crystal & symmetry & system & theory & remark & result \\
\hline
Li3NbS4 & #215 & - & r2SCAN & - & net moment 0.00 μB per atom \\
AlBN2 & #115 & - & PBEsol & - & lattice constant a 2.796 Å; lattice constant c 4.128 Å; density 3.386 g/cm³; mean distance to the nearest neighbour 1.693 Å; shortest distance from Al to its first shell of neighbours 1.843 Å; longest distance from Al to its first shell of neighbours 1.843 Å \\
marcasite FeTe2 & Pnnm & (001) surface, 11.5 Å film & PBEsol & doubtful & density of states within about 0.2 eV of the Fermi level 0.700 states/eV per atom \\
Hf3WAl2C2 & #156 & on the lattice of Ti3WAl2C2 & r2SCAN & - & density of states within about 0.2 eV of the Fermi level 0.331 states/eV per atom \\
ZrSc2B6 & #166 & - & LDA & - & density of states within about 0.4 eV of the Fermi level 0.254 states/eV per atom; shear modulus (Hill average) 228.8 GPa; Young's modulus (Hill average) 514.3 GPa; highest zone-centre vibration of the computed cell 827.6 cm⁻¹; energy of mixing from ZrB2 and ScB2 in the P6/mmm structure -0.597 meV/atom; Poisson's ratio (Hill average) 0.124 \\
Ag2SnSe3 & #9 & - & r2SCAN+rVV10 & - & bulk modulus 33 GPa \\
CsNi2CoO6 & P-31m & temperature: 300 & Boltzmann equation in PET-MAD, on a structure that the potential relaxed and DFT didn't & - & mean lattice thermal conductivity at 300 K by the Boltzmann equation in a learned potential 37.46 W/(m K); lattice thermal conductivity in its best direction at 300 K by the Boltzmann equation in a learned potential 55.30 W/(m K); lattice thermal conductivity in its worst direction at 300 K by the Boltzmann equation in a learned potential 1.79 W/(m K); ratio of the best direction's lattice thermal conductivity to the worst's at 300 K by the Boltzmann equation in a learned potential 30.95; mean lattice thermal conductivity with one isotope of each element at 300 K by the Boltzmann equation in a learned potential 40.90 W/(m K); mean width of the phonons, as a share of their frequency, at 300 K by the Boltzmann equation in a learned potential 0.8 % \\
TaNb & #221 & - & PBE & doubtful: it includes the strain energy of another functional's geometry & energy of mixing from Nb and Ta in the Im-3m structure 0.480 meV/atom \\
CsZnCl3 & #62 & - & r2SCAN+rVV10 & - & net moment 0.00 μB per atom \\
LiSnF3 & #160 & - & HSE06+D3 & - & volume 13.1 Å³ per atom \\
Pt & #225 & - & PBE & - & density of states within about 0.4 eV of the Fermi level 1.558 states/eV per atom \\
Na5S2Br & #156 & - & an independent-particle absorption spectrum (r2SCAN+rVV10, shifted to HSE06's gap) & - & photon energy at which absorption reaches 1 per μm 3.19 eV; electronic permittivity by independent particles 3.02; Abbe number 16.1; spread of the onset of absorption between polarisations 0.39 eV; computed height of the onset of absorption above the band gap 0.12 eV \\
CoAuF8 & C2/m & - & r2SCAN+U & - & net moment 0.00 μB per atom \\
Cs2TlSrBr5 & I4/mcm & - & r2SCAN & - & net moment 0.00 μB per atom \\
Ta2MoN3 & P-6m2 & on the lattice of W2MoN3 & PBEsol & - & density of states within about 0.2 eV of the Fermi level 0.352 states/eV per atom; Drude plasma energy (mean over directions) 4.289 eV; Drude plasma energy (in the basal plane) 4.497 eV; Drude plasma energy (along c) 3.839 eV; resistivity times mean free path, ρλ (mean over directions) 12.53 10⁻¹⁶ Ω m²; resistivity times mean free path, ρλ (in the basal plane) 11.48 10⁻¹⁶ Ω m² \\
Li2CoSi2N5 & Cmc21 & - & r2SCAN & - & volume 9.9 Å³ per atom \\
Ba2PaPuO6 & Fm-3m & - & r2SCAN & - & net moment 0.00 μB per atom \\
Cd3Se2Br2 & #26 & - & HSE06 & - & computed band gap 2.17 eV \\
CaY2GeCl4 & #164 & - & r2SCAN & - & volume 27.9 Å³ per atom \\
CsCl-type PdCa & Pm-3m & - & r2SCAN & - & bulk modulus 61 GPa \\
Tl2CuPdCl6 & #4 & - & r2SCAN+rVV10 & the magnetic order is undecided & net moment 0.10 μB per atom \\
KB6 & #221 & - & anisotropic Eliashberg theory in PBEsol & - & superconducting temperature by anisotropic Eliashberg theory 11.8 K \\
CsLiHg2Br6 & C2/m & - & DD-RSH-CAM with spin-orbit coupling & - & computed excess of the least direct gap over the band gap by DD-RSH-CAM 0.16 eV \\
B3P2N & #44 & - & GFN1-xTB (tight binding) & - & volume 9.7 Å³ per atom \\
ZrV2B6 & #166 & - & r2SCAN & doubtful: it includes the strain energy of another functional's geometry & energy of formation -0.76 eV per atom \\
CrFeC2 & #187 & - & PBE & - & volume 9.6 Å³ per atom \\
K2PdO2 & #71 & - & r2SCAN+rVV10 & - & electron mass in the lightest direction 1.68 mₑ; density-of-states mass of the electrons 12.18 mₑ; electrons' distance to the next band at their edge 3.11 eV; electrons' least distance to the next band, among the states near their edge 2.47 eV; distance from the electrons' edge to the other spin's 0.00 eV; hole mass in the lightest direction 1.00 mₑ \\
CaLaH5 & #109 & - & r2SCAN & - & net moment 0.00 μB per atom \\
Li2TcBr6 & P-31m & - & r2SCAN+rVV10 & - & net moment 0.00 μB per atom \\
NaLiCd2Sb2 & #156 & - & r2SCAN & - & density 5.48 g/cm³; energy above competing phases 31 meV/atom; cohesive energy 2.08 eV/atom \\
TlY2GaS4 & #166 & - & r2SCAN & - & volume 25.1 Å³ per atom \\
CeMg2ZnIn3 & Fmm2 & - & PBE & - & density 5.95 g/cm³; energy above competing phases 107 meV/atom; cohesive energy 2.37 eV/atom; states at Fermi level 1.31 per eV per atom \\